DFT results

tetragonal Th$_{6}$Si$_{2}$P (I4/mcm) | r2SCAN meta-GGA | volume of the conventional unit cell 970.2 Å³ | number of formula units Z 4
PbAcI (P-3m1) | r2SCAN+rVV10 | volume of the unit cell (Z = 2) 248.9 Å³ | volume per atom 41.48 Å³
orthorhombic LiSrSb (Pnma) | DFT (PBE) | cell volume 332.2 Å³ | number of formula units Z 4 | volume per atom 27.68 Å³
tetragonal La$_{2}$TiScO$_{6}$ (P4/mmm) | MACE-MPA-0 (machine-learned potential) | cell volume V 128.7 Å³ | number of formula units Z 1
orthorhombic ZrRu$_{6}$Si$_{5}$ (Cmmm) | DFT (PBEsol) | unit cell volume 313.1 Å³ | number of formula units Z 2
cubic V (Im$\bar{3}$m) | r2SCAN+rVV10 | unit-cell volume 26.34 Å³ | number of atoms in the cell 2
Ba2UO4 (Pbam) | r2SCAN+U | unit-cell volume (Z = 2) 261.1 Å³ | volume per atom 18.65 Å³
Ba2Ag2SeTeH2 (P4mm) | HISS+SOC | unit cell volume 188.7 Å³ | number of formula units Z 1 | volume per atom 23.59 Å³